1. AgAl intermetallic (space group P2_1/m): r2SCAN meta-GGA reflectance at 450 nm 71 %, reflectance at 550 nm 67 %, reflectance at 633 nm 65 %, reflectance at 650 nm 65 %
2. Ac2C2I (space group C2/c): r²SCAN+rVV10 reflectance at 450 nm 36 %, reflectance at 550 nm 42 %, reflectance at 633 nm 44 %, reflectance at 650 nm 45 %
3. Ca2Pd3Ag (space group P63/mmc): r2SCAN meta-GGA reflectance at 450 nm 53 %, reflectance at 550 nm 51 %, reflectance at 633 nm 52 %, reflectance at 650 nm 53 %
4. Ba4PtAu2 intermetallic (space group C2/m): r2SCAN meta-GGA reflectance at 450 nm 14 %, reflectance at 550 nm 52 %, reflectance at 633 nm 55 %, reflectance at 650 nm 56 %
5. Ti2C (titanium carbide) (space group Pbcn): r2SCAN meta-GGA reflectance at 450 nm 42 %, reflectance at 550 nm 42 %, reflectance at 633 nm 45 %, reflectance at 650 nm 47 %
6. SrLaNi2 intermetallic (space group Amm2): r2SCAN meta-GGA reflectance at 450 nm 53 %, reflectance at 550 nm 52 %, reflectance at 633 nm 52 %, reflectance at 650 nm 52 %